Compound, Space group, System, Functional, Result
Na(110) on TaN(11−20) (ε-TaN structure), -, -, r²SCAN+rVV10, W_sep 1.17 J/m²; work of adhesion Wad (at most 2γ_metal) 0.53 J/m²; contact angle θ 0 °; separation between the metal and substrate slabs 2.23 Å
Y3FeC, Cmcm, "double counting: fixed, bands: pbesol, kelvin: 600", PBEsol+DMFT at 600 K with a fixed double counting, "magnetic-ion character at the poorer band edge in DMFT, set to 0 if gapless or if a wide band determines the gap 0.00 %"
Ag2MnTeO6, R3, -, PBE0-1/3, calculated energy band gap 4.04 eV
IrLa₃, "Pnma, no. 62", -, DFT (r2SCAN), Δa/a0 in percent at a ΔV/V0 of 1% 0.20; percentage b-axis strain at 1% volumetric strain 0.45; percentage lattice strain Δc/c at 1% volume dilatation 0.35